DFT results

hexagonal-diamond Ge (P63/mmc), +2% uniaxial strain along [1-100]
functional: Tersoff (force field)
lowest optical-branch frequency at the BZ center (negative for an imaginary mode): 108.4 cm-1

Al2Ag2Te3S (C2)
functional: r²SCAN + spin-orbit coupling
thermoelectric power of the undoped crystal along its lowest-resistivity direction at 900 K: -620 μV/K
zero-doping Seebeck coefficient at 900 K in the second most conductive principal direction: -725 μV/K
Seebeck coeff. (intrinsic, 3rd most conductive direction, 900 K): -704 μV/K

ZnNiMoO9P2 (Pnma)
functional: r²SCAN+U
principal EFG component Vzz at the Zn site: 2.16 ×10²¹ V/m²
Zn quadrupolar asymmetry parameter ηQ: 0.19
unsigned quadrupole coupling constant (QCC) of Zn: 6.38 MHz
highest nuclear quadrupole resonance frequency of zinc: 1.90 MHz
principal EFG component Vzz at the Ni site: 1.92 ×10²¹ V/m²
Ni quadrupolar asymmetry parameter ηQ: 0.18

rutile ruthenia, under biaxial strain of -1.5% in the (001) plane
functional: GFN1-xTB (tight binding)
strain energy per atom: 4.018 meV/atom
mean in-plane stress (negative in compression): -4.734 GPa

Ga3ZnAg2 (Pmm2)
functional: r2SCAN meta-GGA
silver 4d occupation number per atom: 9.8
normalized first moment of the occupied Ag 4d projected density of states about EF: -5.31 eV
zinc 3d occupation number per atom: 10
normalized first moment of the occupied Zn 3d projected density of states about EF: -8.00 eV
gallium 4s occupation number per atom: 1.3
normalized first moment of the occupied Ga 4s projected density of states about EF: -6.04 eV

Y2Se2S (Cmcm), at 600 K
functional: r2SCAN meta-GGA
lattice component of thermal conductivity (κl): 1.3 W/mK
monoisotopic lattice thermal conductivity: 1.3 W/mK
lattice thermal conductivity of a polycrystal with 100 nm grains: 1.1 W/mK
lattice thermal diffusivity: 0.79 mm²/s
heat capacity at constant volume (Cv): 1.65 MJ/(m³ K)
heat-capacity-weighted mean anharmonic linewidth relative to frequency (%): 4.6

Sn3As4 (P-43m), (111) surface
functional: r²SCAN+rVV10
remark: may be polar
surface energy γ: 0.8 J/m2

NbZrHf2 (P4/mmm)
functional: r2SCAN meta-GGA
interband ε2 at 0.5 eV: 93
interband ε2 at 0.75 eV: 57
interband ε2 at 1 eV: 40
interband ε2 at 1.25 eV: 31
interband ε2 at 1.5 eV: 18
interband ε2 at 2 eV: 9.8

SnSi2O6 (C2/c), (110) surface
functional: r²SCAN+rVV10
remark: about 1.2 eV more on a face of like energy
surface electron affinity (semilocal DFT): 3.65 eV
surface semilocal ionization energy: 7.76 eV

scheelite-type dysprosium orthoniobate, Dy_i, in the growth environment that most promotes this defect
functional: r²SCAN with HSE06 band edges
formation energy for EF in the middle of the band gap: 2.57 eV

TiSc3As4 (Cmmm)
functional: r2SCAN meta-GGA
volume per atom: 20 Å³/atom

usovite-type V2MnCaBa2F14
functional: HSE06 hybrid DFT
calculated smallest direct band-gap energy Eg,dir: 3.60 eV

barium ditelluride (BaTe2) (I4/mcm), hole carriers
functional: r²SCAN + spin-orbit coupling
remark: The undoped crystal's own electrons and holes change the coefficient by 10 μV/K or more up to 10¹⁸ per cm³ at 600 K and up to 10¹⁹ at 900 K, and the second set's often at heavier doping and lower temperature too. Those values hang on the gap, and on giving electrons and holes the same relaxation time. r2SCAN usually makes a gap too narrow. HSE06 gives these bands a gap of 1.06 eV
Seebeck coefficient S at T = 900 K and doping concentration 1e+18 cm⁻³: 106 μV/K
Seebeck coefficient S at T = 900 K and doping concentration 1e+19 cm⁻³: 344 μV/K
Seebeck coefficient S at T = 900 K and doping concentration 1e+20 cm⁻³: 193 μV/K
Seebeck coefficient S at T = 900 K and doping concentration 1e+21 cm⁻³: 68 μV/K

RhCoCaAs2 (I-4m2)
functional: r2SCAN meta-GGA
largest sphere-integrated spin magnetic moment: 1.43 Bohr magnetons

InNi6P (R-3m)
functional: r2SCAN meta-GGA
minimum nickel–phosphorus bond distance d_min: 2.11 Å
Ni–Ni nearest-neighbor distance: 2.33 Å
minimum nickel–indium bond distance d_min: 2.62 Å

CrTa3P6O24 (R3)
functional: r²SCAN+U
oxygen 2p occupation number per atom: 5.0
occupied O 2p band center relative to the valence band maximum: -3.77 eV

CdPSe3/ZrS2 bilayer
functional: r²SCAN+rVV10 with HSE06 band edges
remark: this method failed a lab check: barrier for holes
valence band offset (ZrS2 relative to CdPSe3): -0.715 eV

Zn2RuLa2 (C2/m)
functional: r2SCAN meta-GGA
minimum ruthenium–zinc bond distance d_min: 2.63 Å
minimum lanthanum–ruthenium bond distance d_min: 2.83 Å

GaZnScCa (F-43m)
functional: r2SCAN meta-GGA
interband ε2 at 0.5 eV: 117
interband ε2 at 0.75 eV: 39
interband ε2 at 1 eV: 13
interband ε2 at 1.25 eV: 9.7
interband ε2 at 1.5 eV: 14
interband ε2 at 2 eV: 19

ThCr2Si2-type Zn2BaAs2, electron carriers
functional: HSE06 + spin-orbit coupling
maximum PF/τ at 900 K with a Seebeck coefficient of at least 100 μV/K in magnitude: 15 ×10¹⁰ W/(m K² s)

CrB-type scandium monosilicide (Cmcm), (110) surface, terminated by Sc over Si
functional: r2SCAN meta-GGA
outward relaxation of surface Sc atoms relative to the slab center: -0.27 Å

AlTb3C (Pm-3m)
functional: r2SCAN meta-GGA
terbium 5d occupation number per atom: 1.9
normalized first moment of the occupied Tb 5d projected density of states about EF: -1.65 eV
aluminum 3p occupation number per atom: 2.6
normalized first moment of the occupied Al 3p projected density of states about EF: -0.93 eV
carbon 2p occupation number per atom: 3.3
normalized first moment of the occupied C 2p projected density of states about EF: -1.77 eV

Pd (001) on N-terminated Ta2N (0001)
functional: r²SCAN+rVV10
remark: this method failed its lab check
reversible work per unit area to separate the interface into two free surfaces: 2.55 J/m2
adhesion energy Wad (capped at twice the metal's surface energy): 2.55 J/m2
contact angle: 78 degrees

rhombohedral GeSb2Te4 (0001)/tetragonal KInTe2 (100) stack
functional: r²SCAN+rVV10
work per unit area to separate the interface into two free surfaces: 0.218 J/m2
shortest interfacial contact distance: 3.68 Å
interface dipole: 0.0126 eV